First-principles data

At the r2SCAN level, Pd₂Cu (P6₃/mmc) shows a ρ × λ (worst axis) of 16.3 ×10⁻¹⁶ Ω m².
According to r2SCAN, Ag2SeO4 (I-42m) has a ⟨q_Bader⟩(Ag) of 0.71 e, a ⟨q_Bader⟩(Se) of 2.90 e and a ⟨q_Bader⟩(O) of -1.08 e.
At the r2SCAN level, LaSc₃Au₂ (Pmc2₁) shows a DOS(EF) (with SOC) of 0.81 per eV per atom.
According to r2SCAN+rVV10 with HSE06 band edges, the Cmcm Nb₂B₃(010)/P4₂/mnm MnF₂(100) interface (remark: this method failed a lab check: a barrier's change between two metals on one substrate) has an n-type barrier height of 2.32 eV and a p-type barrier height of 2.50 eV.